HSE run on K3OCl in Pnma, orthorhombic finished: calculated direct band gap = 2.42 eV, calculated band-gap energy (incl. SOC) = 2.41 eV
r²SCAN run on AuMg4Ba2Ge3 in P-4m2, tetragonal finished: calculated band-gap energy (incl. SOC) = 0.00 eV
HSEsol run on barium nickel fluoride in Cmc2_1, orthorhombic finished: enthalpy of formation = -3.3 eV atom⁻¹
r²SCAN run on Ti2CoIr2PdAl2 in P-4m2 finished: Drude plasma frequency = 3.52 eV, rms Fermi velocity ⟨v_F²⟩^(1/2) = 3.90 ×10⁵ m/s, bulk resistivity × electron mean free path = 15.7 ×10⁻¹⁶ Ω m², min. plasma freq. = 3.37 eV, max. plasma freq. = 3.80 eV, ρλ along the most favorable axis = 14.4 ×10⁻¹⁶ Ω m²